Calculated properties

r2SCAN+rVV10 run on cubic ZrMo2(100) grown on orthorhombic InPO4(011) finished: shortest interfacial contact distance = 2.05 Å, interfacial dipole energy = -1.86 eV